DFT results

1. Al3As2In4Sb5 (space group No. 160): r2SCAN meta-GGA mean atomic volume 30.7 Å3/atom
2. SnCdSSe (space group P2/m): r2SCAN meta-GGA density 5.934 g/cm^3, nearest-neighbor distance averaged over all atoms 2.837 angstrom, lattice constant a 7.009 angstrom, b lattice parameter 4.094 angstrom, cell length c 7.086 angstrom, ∠(a, c) of the conventional cell 109.7 deg
3. Ge2Na2S6Zn (space group No. 9), with r2SCAN cell and atomic positions: an optimally tuned hybrid with spin-orbit coupling calculated smallest direct gap 4.37 eV [measured: band gap 3.25 eV]
4. P63/mmc Ti(10-11) on P4/nmm Bi2OS2(001): r2SCAN+rVV10 minimum distance across the interface d_min 2.29 angstrom
5. Bi3La8SeTe4 (space group No. 166): r2SCAN+rVV10 band center ε_6p − EF of occupied Bi states -2.40 eV, Te 5s electron count per atom (filled states) 1.6, band center ε_5s − EF of occupied Te states -12.16 eV, Te 5p electron count per atom (filled states) 4.4, band center ε_5p − EF of occupied Te states -3.93 eV, Se 4p electron count per atom (filled states) 4.5
6. Tl2SrPuCl8 (thallium strontium plutonium chloride) (space group No. 2): r2SCAN+U net magnetic moment μ 0.33 μB per atom
7. CrCu2S4Si (space group No. 121): r2SCAN meta-GGA B/G ratio 2.66, longitudinal sound velocity 5.71 km/s, S-wave velocity VS 2.86 km/s, average sound velocity 3.21 km/s, Debye temperature θD 363 K, minimum phonon thermal conductivity 0.92 W/(m K)
8. RuCu8 intermetallic (space group No. 139), P = 12 GPa: r2SCAN meta-GGA lattice constant a 7.506 angstrom, cell length c 3.543 angstrom, density 10.14 g/cm^3, nearest-neighbor distance averaged over all atoms 2.465 angstrom, smallest first-neighbour distance of ruthenium 2.523 angstrom, maximum distance from Ru to its first-shell neighbors 2.528 angstrom
9. KLaFe2O6 (potassium lanthanum iron oxide) (space group No. 123), Vac(La)[0], calculated in a cell of 40 atoms: r2SCAN meta-GGA density of states within about 0.4 eV of the Fermi energy 0.255 states/eV per atom, spin polarisation of the electronic states near the Fermi level -10.34 %, maximum spin magnetic moment on a single atom 3.144 μB
10. As2Co2O8Ra (space group No. 148): r2SCAN+U mean atomic volume 13.6 Å3/atom
11. Li5Ge4 (space group Amm2), wavelength: 633, thickness: 10: DFT (PBEsol) lowest of the three principal plasma energies 3.20 eV, second-largest principal plasma energy ħω_p as a fraction of the largest 0.99, optical reflectivity at a wavelength of 633 nm 72 %, plasmonic quality factor −ε1/ε2 at 633 nm 2.00, lightness L* 89, a* (redness/greenness) -1
12. K2PtTe2 (potassium platinum telluride) (space group No. 71), p-type conduction: r2SCAN + SOC (remark: The undoped crystal's own electrons and holes change the coefficient by 10 μV/K or more up to 10¹⁹ per cm³ at 900 K, and the second set's often at heavier doping and lower temperature too. Those values, of which some even have their sign reversed, hang on the gap, and on giving electrons and holes the same relaxation time. r2SCAN usually makes a gap too narrow. HSE06 gives these bands a gap of 1.39 eV) S at carrier concentration 1e+18 cm⁻³ and T = 300 K 659 μV K⁻¹, S at carrier concentration 1e+19 cm⁻³ and T = 300 K 462 μV K⁻¹, S at carrier concentration 1e+20 cm⁻³ and T = 300 K 280 μV K⁻¹, S at carrier concentration 1e+21 cm⁻³ and T = 300 K 142 μV K⁻¹
13. Ca3SnTe4 (calcium tin telluride) (space group No. 166), temperature: 300: r2SCAN meta-GGA κL along the highest-κ direction at room temperature (r2SCAN, BTE) 2.13 W/(m K), average LTC at room temperature excluding isotope scattering, from r2SCAN Boltzmann transport calculations 2.11 W/(m K), four-phonon contribution to the total scattering rate of heat-carrying phonons at room temperature (BTE, r2SCAN) 21.5 %, phonon MFP at 50% of cumulative κL at room temperature from the Boltzmann transport equation with r2SCAN 15.0 nm, κL along a at room temperature (BTE, r2SCAN) 2.13 W/(m K), b-axis κl at room temperature obtained by solving the BTE with the r²SCAN functional 2.13 W/(m K)
14. Hf2Ni2Cu3 intermetallic (space group No. 12): r2SCAN meta-GGA Hf 5d projected DOS at the Fermi level (states/eV per Hf atom) 0.93, Ni 3d projected DOS at the Fermi level (states/eV per Ni atom) 0.43, Cu 3d projected DOS at the Fermi level (states/eV per Cu atom) 0.15
15. MoGe2 (space group Pnma), holes: r2SCAN + SOC (remark: The undoped crystal's own electrons and holes change the coefficient by 10 μV/K or more up to 10²¹ per cm³ at 300 K, up to 10²¹ at 600 K and up to 10²¹ at 900 K, and the second set's often at heavier doping and lower temperature too. Those values, of which some even have their sign reversed, hang on the overlap, and on giving electrons and holes the same relaxation time) S at carrier concentration 1e+18 cm⁻³ and T = 900 K -7 μV K⁻¹, S at carrier concentration 1e+19 cm⁻³ and T = 900 K -7 μV K⁻¹, S at carrier concentration 1e+21 cm⁻³ and T = 900 K 34 μV K⁻¹
16. Cl17PW6 (space group No. 5), (100) surface, top layer Cl, then 3 Cl: r2SCAN+U+rVV10 half the trace of the surface stress tensor (tensile positive) 0.0 N/m
17. Li2PdO3 (lithium palladium oxide) (space group No. 12): r2SCAN meta-GGA density-of-states mass of conduction electrons 2.3 m_0, Nc at room temperature 8.7e+19 cm⁻³, splitting between the lowest and second-lowest conduction bands 0.19 eV, mh 2.9 m_0, density-of-states mass md* for holes 4.1 m_0, effective valence band density of states (300 K) 2.1e+20 cm⁻³
18. Zr5Ti7O24 (zirconium titanium oxide) (space group No. 7), Vac(Zr), Wyckoff site 2a, x = 0.78, y = 0.25, z = 0.72: r2SCAN with HSE06 band edges ZPL energy for electron capture by the -2 charge state 2.77 eV, classical energy barrier to non-radiative electron capture by the defect in charge state -2 0.02 eV
19. ordered GaAs0.75P0.25 (space group No. 215), Mg(Ga): HSE06 hybrid DFT ε(−/0) − Ev 0.04 eV, Ec − ε(−/0) 1.63 eV
20. Eu2Tc2O7 (space group Fd-3m): r2SCAN meta-GGA N(EF) 0.79 per eV per atom
21. Sc3Au2Al4 intermetallic (space group No. 12): r2SCAN meta-GGA reflectance (λ = 450 nm) 41 %, reflectance (λ = 550 nm) 49 %, reflectance (λ = 633 nm) 53 %, reflectance (λ = 650 nm) 54 %
22. Ba2MgBi2 intermetallic (space group No. 36), calculated at 600 K: r2SCAN+rVV10 lattice thermal conductivity along the a axis within a single 100 nm grain 0.83 W/(m K), lattice thermal conductivity along the b axis within a single 100 nm grain 0.44 W/(m K), lattice contribution to the thermal conductivity along c within one grain of size 100 nm 0.55 W/(m K)
23. Ca3IrIn3Sn2 (space group P-62m), (10-10) surface, ending in Ca over Sn: r2SCAN meta-GGA outward relaxation of surface Ca atoms relative to the slab center -0.09 angstrom
24. α-niobium dioxide (space group No. 88): r2SCAN + SOC (remark: The undoped crystal's own electrons and holes change the coefficient by 10 μV/K or more up to 10¹⁹ per cm³ at 600 K and up to 10²⁰ at 900 K, and the second set's often at heavier doping and lower temperature too. Those values, of which some even have their sign reversed, hang on the gap, and on giving electrons and holes the same relaxation time. r2SCAN usually makes a gap too narrow. HSE06 gives these bands a gap of 1.49 eV; The holes are so heavy that they may hop rather than move in bands, which the calculation assumes) 600 K intrinsic carrier concentration 1.4e+18 cm⁻³, 900 K intrinsic carrier concentration 2.6e+19 cm⁻³
25. TiGaAl2 intermetallic (space group No. 139): r2SCAN meta-GGA density 4.56 g/cm^3, decomposition energy (negative if stable) -2 meV atom⁻¹, cohesive energy (E_coh) 4.12 eV per atom, DOS at EF 0.36 per eV per atom
26. Cl6FMnNa4 (space group No. 119): r2SCAN+U+rVV10 density-of-states mass of conduction electrons 3.0 m_0, Nc at room temperature 1.3e+20 cm⁻³, spacing of the two lowest conduction bands in the spin channel of the CBM 2.82 eV, mh 39 m_0, density-of-states mass md* for holes 13 m_0, effective valence band density of states (300 K) 1.1e+21 cm⁻³
27. barium gallate (space group No. 182): HSE06 hybrid DFT average electron effective mass 0.38 m_0
28. C13H17BrClNO2 (space group No. 4): r2SCAN+rVV10 shifted to the HSE06 gap photon energy hν at the 1 per micron onset of direct absorption 5.57 eV, calculated absorption onset energy minus bandgap 0.05 eV, photon energy hν at the 10 per micron onset of direct absorption 5.59 eV, direct absorption coefficient at 589 nm 0.00 per μm, ideal PCE at 0.5 μm absorber thickness (direct transitions only) 0.0 %
29. Ca4BiSbI2 (space group P2/m): r2SCAN+rVV10 Bi 6s electron count per atom (filled states) 1.8, normalized first moment of the occupied Bi 6s projected density of states about the VBM -9.71 eV, Bi 6p electron count per atom (filled states) 5.0, normalized first moment of the occupied Bi 6p projected density of states about the VBM -0.99 eV, Sb 5s electron count per atom (filled states) 1.8, normalized first moment of the occupied Sb 5s projected density of states about the VBM -8.17 eV
30. CaMn2O6 (space group C2/m): r2SCAN+U shifted to the HSE06 gap refractive index in the long-wavelength limit 2.57, electronic contribution to the dielectric constant 6.58, refractive index n (λ = 589 nm) 3.68, optical anisotropy Δn in the long-wavelength limit 0.595, optical anisotropy Δn (589 nm) 3.016, photon energy hν at the 1 per micron onset of direct absorption 1.88 eV
31. Pn-3m Cu2O(110) on P63/mmc CaIn2P2(10-10): r2SCAN+rVV10 work of separation (WoS) 1.12 J m-2, minimum distance across the interface d_min 2.17 angstrom, dipole potential step across the interface 0.120 eV
32. Ba2CaIn2P4 (barium calcium indium phosphide) (space group No. 12), calculated at 600 K: r2SCAN+rVV10 κ_lat (a axis) 0.94 W/(m K), lattice thermal conductivity along [010] 1.7 W/(m K), κph ∥ c 0.85 W/(m K)